Calculated properties

Within DFT-r2SCAN, tetragonal Cu6TaVTe8 in P-4m2, No. 115 is found to have a formation enthalpy of -0.32 eV atom⁻¹.
Within DFT-r2SCAN, monoclinic ordered Ba0.3Sr0.6Ca0.1 in P2_1/m, No. 11 is found to have a formation enthalpy of -0.04 eV atom⁻¹.
monoclinic MnSb4 in C2/m, No. 12 was studied in r²SCAN+rVV10, where its formation enthalpy equals 0.00 eV atom⁻¹.
Within r²SCAN+rVV10, BiICl2 in C2/m is found to have a formation enthalpy of -0.97 eV atom⁻¹.
Within DFT-r2SCAN, tetragonal Cu2SnAs2 in I-42d, No. 122 is found to have a formation enthalpy of 0.10 eV atom⁻¹.
Within DFT-r2SCAN, rhombohedral Th2Ni7 in R-3m, No. 166 is found to have a formation enthalpy of -0.38 eV atom⁻¹.
tetragonal RbLaTe4 in P4/nbm, No. 125 was studied in r²SCAN+rVV10, where its formation enthalpy equals -1.20 eV atom⁻¹.
ThTe2 in P-3m1 was studied in r²SCAN+rVV10, where its formation enthalpy equals -1.35 eV atom⁻¹.
Within MACE-MPA-0 (machine-learned potential), orthorhombic Pd2Au3In in Fddd, No. 70 is found to have a formation enthalpy of -0.24 eV atom⁻¹.
cubic Ag2Sn3Pb in Pn-3m, No. 224 was studied in DFT-PBEsol, where its formation enthalpy equals 0.04 eV atom⁻¹.
monoclinic Ca2LaAsO6 in P2_1/c, No. 14 was studied in DFT-PBEsol, where its formation enthalpy equals -2.64 eV atom⁻¹.
monoclinic NaPuI4 in C2/m, No. 12 was studied in r²SCAN+rVV10, where its formation enthalpy equals -1.41 eV atom⁻¹.